Computed values

DFT (PBEsol) gives MgVO$_{3}$ in Cmcm ((100) biaxial strain, ε = -0.8%) a lowest zone-centre optic mode frequency (negative when imaginary) of 81.99 cm⁻¹.
HSE06 with spin–orbit coupling gives p-type conduction in BaMg$_{3}$TiN$_{4}$ in Cm a S (600 K, doping 1e+18 cm⁻³) of 720 uV/K, a S (600 K, doping 1e+19 cm⁻³) of 522 uV/K, a S (600 K, doping 1e+20 cm⁻³) of 328 uV/K and a S (600 K, doping 1e+21 cm⁻³) of 161 uV/K.
r2SCAN+rVV10 gives RbGeBr$_{2}$F in P2$_{1}$/m an effective mass of electrons of 0.69 m₀.
DFT (r2SCAN) gives Sc$_{6}$RuCu in I4/mmm a cell volume per atom of 21 A^3/atom.
In experiments on TaRh3 (Pm-3m), a = 3.86 Å (L1_2). DFT-LDA gives L12 TaRh$_{3}$ in Pm-3m a lattice constant a of 3.820 Å.
DFT (r2SCAN) gives BaLaAu in I4mm a shear modulus G of 12.6 GPa, a modulus of elasticity of 33.2 GPa, a Poisson's ratio of 0.32, a calculated density of 7.06 g/cm^3, a bulk modulus B of 30.1 GPa and a universal anisotropy index A^U of 0.42.
DFT (r2SCAN) predicts that Sr$_{2}$PdSn$_{6}$ in Amm2 has a Fermi-level density of states of 0.36 per eV per atom.
DFT (r2SCAN) gives ZrRhPt$_{6}$ in P4/mmm a nearest-neighbour Pt–Pt distance of 2.77 Å, a Rh–Pt nearest-neighbor distance of 2.80 Å and a Zr–Pt nearest-neighbor distance of 2.80 Å.
hybrid DFT (HSE06) gives Cs$_{5}$TcO$_{4}$Cl$_{2}$ in Amm2 a calculated band gap of 2.7 eV.
r2SCAN+rVV10 gives La6SnSe5 in C2/m an occupied Sn 5p band center relative to the Fermi level of -1.55 eV, a 4p-projected electron count per Se site in the occupied bands of 4.5 and an occupied Se 4p band center relative to the Fermi level of -4.32 eV.
DFT (PBEsol) predicts that Ti$_{2}$AgAl$_{8}$ in P4/mmm has an electronic density of states near the Fermi level (within about 0.4 eV) of 0.423 states/eV per atom, an arithmetic mean of the Voigt and Reuss shear moduli of 54.34 GPa, a Young's modulus (Voigt–Reuss–Hill average) of 138.2 GPa, an elastic constant C$_{11}$ of 175.7 GPa, an elastic constant C$_{12}$ of 59.78 GPa and an elastic constant C$_{13}$ of 79.43 GPa.
DFT (r2SCAN) predicts that ScGaO3 in C2/m has a bulk modulus B of 161 GPa.